According to r2SCAN meta-GGA, Hf2Co3Ru (space group R-3m) has an average interband contribution to Im(ε) in the 800–2500 nm range of 49. At the r2SCAN meta-GGA level, Rh₅Pt₃ (space group No. 65) shows an average interband contribution to Im(ε) in the 800–2500 nm range of 60. According to r2SCAN meta-GGA, Ca₂Au₁₂Zn₅ (space group No. 166) has an average interband contribution to Im(ε) in the 800–2500 nm range of 52. At the r2SCAN meta-GGA level, Pd₂Ag₅Al (space group No. 55) shows an average interband contribution to Im(ε) in the 800–2500 nm range of 48. At the r2SCAN meta-GGA level, Ta₂WMo₂Si₃ (space group No. 72) shows an average interband contribution to Im(ε) in the 800–2500 nm range of 55. At the r2SCAN meta-GGA level, Y₃Zn₂Al₄ (space group No. 12) shows an average interband contribution to Im(ε) in the 800–2500 nm range of 25. According to r2SCAN meta-GGA, CoPd (space group R-3m) has an average interband contribution to Im(ε) in the 800–2500 nm range of 38. At the r2SCAN meta-GGA level, Zr₄Au₃ (space group No. 139) shows an average interband contribution to Im(ε) in the 800–2500 nm range of 31. At the r2SCAN meta-GGA level, MoZn₂Al (space group No. 123) shows an average interband contribution to Im(ε) in the 800–2500 nm range of 21. According to r2SCAN meta-GGA, LaMg2SnGe (space group I4mm) has an average interband contribution to Im(ε) in the 800–2500 nm range of 22. At the r2SCAN meta-GGA level, MgRhAl₄ (space group No. 51) shows an average interband contribution to Im(ε) in the 800–2500 nm range of 35. At the r2SCAN meta-GGA level, ThRuAsN (space group No. 129) shows an average interband contribution to Im(ε) in the 800–2500 nm range of 4.8. At the r2SCAN meta-GGA level, SrMg₂Pt₄Ge₄ (space group No. 121) shows an average interband contribution to Im(ε) in the 800–2500 nm range of 13. According to r2SCAN meta-GGA, Sc₂MgRh₄Ga (space group No. 123) has an average interband contribution to Im(ε) in the 800–2500 nm range of 38. At the r2SCAN meta-GGA level, Ni3Tl2S2 (space group R-3m) shows an average interband contribution to Im(ε) in the 800–2500 nm range of 23. According to r2SCAN meta-GGA, ScTi₃Sn₂N₂ (space group No. 156) has an average interband contribution to Im(ε) in the 800–2500 nm range of 30. At the r2SCAN+rVV10 level, CoPtS₄ (space group No. 12) shows an average interband contribution to Im(ε) in the 800–2500 nm range of 16. According to r2SCAN meta-GGA, Ti5WRh4 (space group P4/mmm) has an average interband contribution to Im(ε) in the 800–2500 nm range of 40. According to r2SCAN meta-GGA, Y₂Ru₃Si (space group No. 194) has an average interband contribution to Im(ε) in the 800–2500 nm range of 53. According to r2SCAN meta-GGA, Sc₃TiRu₄ (space group No. 123) has an average interband contribution to Im(ε) in the 800–2500 nm range of 12. According to r2SCAN meta-GGA, Ba3In2Ga2 (space group C2/m) has an average interband contribution to Im(ε) in the 800–2500 nm range of 22. At the r2SCAN meta-GGA level, HfNiZn₁₁ (space group No. 12) shows an average interband contribution to Im(ε) in the 800–2500 nm range of 46. According to r2SCAN meta-GGA, HfPd₆Cu (space group No. 123) has an average interband contribution to Im(ε) in the 800–2500 nm range of 34. According to r2SCAN meta-GGA, Mg₂ZrNi (space group No. 99) has an average interband contribution to Im(ε) in the 800–2500 nm range of 31. According to r2SCAN meta-GGA, Hf₂TaRu₅Si₂ (space group No. 127) has an average interband contribution to Im(ε) in the 800–2500 nm range of 11. According to r2SCAN meta-GGA, ScNi₅Al₂ (space group No. 139) has an average interband contribution to Im(ε) in the 800–2500 nm range of 35. At the r2SCAN meta-GGA level, RhPt₂ (space group No. 63) shows an average interband contribution to Im(ε) in the 800–2500 nm range of 66. According to r2SCAN+rVV10, Ag₂AuSiTe₄ (space group No. 121) has an average interband contribution to Im(ε) in the 800–2500 nm range of 7.7. At the r2SCAN meta-GGA level, Zr₁₂ZnIn₃ (space group No. 123) shows an average interband contribution to Im(ε) in the 800–2500 nm range of 50. According to r2SCAN meta-GGA, Zr₃RhIr₂Ga₃ (space group No. 189) has an average interband contribution to Im(ε) in the 800–2500 nm range of 28. According to r2SCAN meta-GGA, Cu₂P (space group No. 225) has an average interband contribution to Im(ε) in the 800–2500 nm range of 3.7. According to r2SCAN meta-GGA, Hf₂Ga₃ (space group No. 83) has an average interband contribution to Im(ε) in the 800–2500 nm range of 36.